{"formula": "Rh3PtSi2", "sg": "Pmc21", "xc": "r2SCAN meta-GGA", "occupation n_4d per Rh atom": 8.4, "Rh 4d-band center vs. E_F (occupied states) [eV]": -2.93, "occupation n_5d per Pt atom": 9.0, "Pt 5d-band center vs. E_F (occupied states) [eV]": -3.85, "occupation n_3p per Si atom": 2.6, "Si 3p-band center vs. E_F (occupied states) [eV]": -4.85}
{"formula": "Rb2GaNpS5", "sg": "Cmc21", "xc": "r2SCAN+rVV10", "occupation n_5f per Np atom": 3.9, "band center ε_5f − E_VBM of occupied Np states [eV]": -1.52, "occupation n_3p per S atom": 4.6, "band center ε_3p − E_VBM of occupied S states [eV]": -2.26}
{"formula": "Pd8Bi4S", "sg": "Pmm2", "xc": "r2SCAN meta-GGA", "occupation n_4d per Pd atom": 9.3, "Pd 4d-band center vs. E_F (occupied states) [eV]": -2.76, "occupation n_6s per Bi atom": 1.8, "Bi 6s-band center vs. E_F (occupied states) [eV]": -11.03, "occupation n_6p per Bi atom": 3.0, "Bi 6p-band center vs. E_F (occupied states) [eV]": -3.71}
{"formula": "Y5Sn3P", "sg": "P63/mcm", "xc": "r2SCAN meta-GGA", "occupation n_4d per Y atom": 2.0, "Y 4d-band center vs. E_F (occupied states) [eV]": -2.13, "occupation n_5s per Sn atom": 1.4, "Sn 5s-band center vs. E_F (occupied states) [eV]": -7.27, "occupation n_5p per Sn atom": 3.2, "Sn 5p-band center vs. E_F (occupied states) [eV]": -1.88}
{"formula": "BaLaAg2", "sg": "P21/m", "xc": "r2SCAN meta-GGA", "occupation n_4d per Ag atom": 9.8, "Ag 4d-band center vs. E_F (occupied states) [eV]": -5.08}
{"formula": "PbCm2Si2S8", "sg": "Cc", "xc": "r2SCAN meta-GGA", "occupation n_3p per Si atom": 2.2, "occupation n_3p per S atom": 4.6, "band center ε_3p − E_VBM of occupied S states [eV]": -2.24}
{"formula": "C25H32F6NO2PRu", "sg": "P1", "xc": "r2SCAN+rVV10", "occupation n_2p per C atom": 2.9, "band center ε_2p − E_VBM of occupied C states [eV]": -4.63, "occupation n_3p per P atom": 0.8, "band center ε_3p − E_VBM of occupied P states [eV]": -8.01, "occupation n_2p per O atom": 4.7, "band center ε_2p − E_VBM of occupied O states [eV]": -3.02}
{"formula": "C10H12Br4O", "sg": "P21", "xc": "r2SCAN+rVV10", "occupation n_4p per Br atom": 5.0, "band center ε_4p − E_VBM of occupied Br states [eV]": -2.42}
{"formula": "D019 WCo3", "sg": "P63/mmc", "xc": "r2SCAN meta-GGA", "occupation n_5d per W atom": 5.1, "W 5d-band center vs. E_F (occupied states) [eV]": -3.44, "occupation n_3d per Co atom": 7.8, "Co 3d-band center vs. E_F (occupied states) [eV]": -2.31}
{"formula": "antiperovskite Co3CuN", "xc": "r2SCAN meta-GGA", "occupation n_3d per Co atom": 7.7, "Co 3d-band center vs. E_F (occupied states) [eV]": -2.82, "occupation n_3d per Cu atom": 9.8, "Cu 3d-band center vs. E_F (occupied states) [eV]": -2.89, "occupation n_2p per N atom": 4.4, "N 2p-band center vs. E_F (occupied states) [eV]": -7.29}
{"formula": "Ti2Pd3In", "sg": "P-3m1", "xc": "r2SCAN meta-GGA", "occupation n_3d per Ti atom": 2.7, "Ti 3d-band center vs. E_F (occupied states) [eV]": -2.19, "occupation n_4d per Pd atom": 9.2, "Pd 4d-band center vs. E_F (occupied states) [eV]": -3.77, "occupation n_5s per In atom": 1.2, "In 5s-band center vs. E_F (occupied states) [eV]": -6.41}
{"formula": "PdPtAgBi", "sg": "F-43m", "xc": "r2SCAN meta-GGA", "occupation n_6s per Bi atom": 1.8, "Bi 6s-band center vs. E_F (occupied states) [eV]": -11.18, "occupation n_6p per Bi atom": 3.2, "Bi 6p-band center vs. E_F (occupied states) [eV]": -4.30}
{"formula": "TaRhSe4", "sg": "Pmn21", "xc": "r2SCAN+rVV10", "occupation n_4d per Rh atom": 7.9, "band center ε_4d − E_VBM of occupied Rh states [eV]": -3.18, "occupation n_5d per Ta atom": 3.7, "occupation n_4p per Se atom": 4.3, "band center ε_4p − E_VBM of occupied Se states [eV]": -3.30}
{"formula": "V2Mn3Ga3", "sg": "Immm", "xc": "r2SCAN meta-GGA", "occupation n_4p per Ga atom": 2.6, "Ga 4p-band center vs. E_F (occupied states) [eV]": -3.64}
{"formula": "AgAuTe2", "sg": "P4/mmm", "xc": "r2SCAN meta-GGA", "occupation n_5p per Te atom": 4.4, "Te 5p-band center vs. E_F (occupied states) [eV]": -3.13}
{"formula": "Mn2CrSe3S", "sg": "Cm", "xc": "r2SCAN meta-GGA", "occupation n_3d per Mn atom": 5.3, "Mn 3d-band center vs. E_F (occupied states) [eV]": -3.36, "occupation n_3d per Cr atom": 4.8, "Cr 3d-band center vs. E_F (occupied states) [eV]": -2.48, "occupation n_4p per Se atom": 4.7, "Se 4p-band center vs. E_F (occupied states) [eV]": -3.23}